When Ag3GaAl6 (P-3m1) is calculated with r²SCAN, the energy above hull is 44 meV/atom, the cohesive energy is 3.28 eV/atom, the states at Fermi level is 0.31 per eV per atom, the unenhanced Sommerfeld coefficient is 7.3 mJ/(mol K²) and the density is 5.60 g/cm³.
When ZrTi₄ (#87) is calculated with r²SCAN, the energy above hull is 100 meV/atom, the cohesive energy is 4.79 eV/atom, the states at Fermi level is 1.18 per eV per atom, the unenhanced Sommerfeld coefficient is 13.95 mJ/(mol K²) and the density is 5.08 g/cm³.
When MgHf₃Co₄ (#166) is calculated with r²SCAN, the energy above hull is 16 meV/atom, the cohesive energy is 5.26 eV/atom, the states at Fermi level is 0.34 per eV per atom, the unenhanced Sommerfeld coefficient is 6.40 mJ/(mol K²), the density is 10.89 g/cm³ and the formation energy with spin-orbit coupling is -0.310 eV/atom.
When AgBiCl₄ (#13) is calculated with r2SCAN, harmonic, the ratio of the lowest phonon gap's upper edge to its lower (1 if there is no gap) by r2SCAN is 1, the zero-point energy by r2SCAN is 21.3 meV per atom and the vibrational entropy at 298 K by r2SCAN is 271.8 J/(mol K).
When scandium(III) selenide (Sc2Se3) (#12) is calculated with r²SCAN, the isochoric heat capacity (50 K) is 35.0 J/(mol K), the isochoric heat capacity (100 K) is 80.0 J/(mol K), the isochoric heat capacity (200 K) is 110.0 J/(mol K), the isochoric heat capacity (298 K) is 117.5 J/(mol K), the isochoric heat capacity (600 K) is 123.0 J/(mol K) and the isochoric heat capacity (1000 K) is 124.0 J/(mol K).
We ran PBEsol+DMFT on RhPt2Zn (P4/mmm) and found that its electronic heat capacity coefficient γ is 7.204 mJ/(mol K²).
When HfCu4ZnAl2 (R-3m) is calculated with r²SCAN, the energy above hull is 76 meV/atom, the cohesive energy is 4.05 eV/atom, the states at Fermi level is 0.38 per eV per atom, the unenhanced Sommerfeld coefficient is 7.04 mJ/(mol K²), the density is 8.26 g/cm³ and the formation energy with spin-orbit coupling is -0.228 eV/atom.
We ran r²SCAN on Ca₂Au₂In₃Al (#8) and found that its energy above hull is 18 meV/atom, its cohesive energy is 3.36 eV/atom, its states at Fermi level is 0.28 per eV per atom, its unenhanced Sommerfeld coefficient is 5.36 mJ/(mol K²), its density is 7.75 g/cm³ and its formation energy with spin-orbit coupling is -0.650 eV/atom.
We ran r2SCAN+DMFT at 600 K with a fixed double counting on HfTi₃C₄ (#221) and found that its magnetic ions' share of the states at the poorer edge of the gap by DMFT, taken as 0 if there is no gap or a wide band sets it is 0.00 % and its electronic heat capacity coefficient by DMFT is 2.296 mJ/(mol K²).
We ran PBEsol+DMFT on Ti₂Mo₅Co (#47) and found that its electronic heat capacity coefficient γ is 20.400 mJ/(mol K²).
We ran r2SCAN+rVV10, harmonic on Sc5SiTe4 (R-3m) (element: Te) and found that its ratio of the lowest phonon gap's upper edge to its lower (1 if there is no gap) by r2SCAN is 1.14, its zero-point energy by r2SCAN is 30.7 meV per atom, its vibrational entropy at 298 K by r2SCAN is 339 J/(mol K), its mean frequency of Te's vibrations by r2SCAN is 116 cm⁻¹, its mean force constant of Te by r2SCAN is 115 N/m and its root-mean-square displacement of Te along one axis at 0 K by r2SCAN is 0.0365 Å.
When Sc₆IrCo₅ (#65) is calculated with PBEsol+DMFT, the electronic heat capacity coefficient γ is 20.92 mJ/(mol K²).